formula & symmetry & theory & remark & net moment [μB/formula unit] \\
\hline
Ra2MgF6 & Fm-3m & r²SCAN & - & 0.00 \\
Th2Pd2Bi & P4/mbm & r²SCAN+rVV10 & - & 0.00 \\
Ba4TiMn3O12 & Cmmm & PBE+U & another spin order may be lower & 3.22 \\
VRu4Ge3 & I4/mmm & GGA-PBEsol & other calculations of this phase find no net moment & 0.77 \\
Zr3WN6 & Ibca & r²SCAN & - & 0.00 \\
Eu2Zn4SiGe3 & Amm2 & r²SCAN & another spin order may be lower & 13.94 \\
In4GeAs2Te & I-42m & r²SCAN+rVV10 & - & 0.00 \\
Pu4SbP3 & Pm-3m & HSE & another spin order may be lower & 19.92 \\